DFT results

Q: What does DFT (r2SCAN) give for K4I2O9 (P63/mmc, hexagonal)?
A: The mass per unit volume is 3.58 g/cm3.
Measurements on K4I2O9 (phase not stated) find a density of 3.7 g/cm³ (298 K).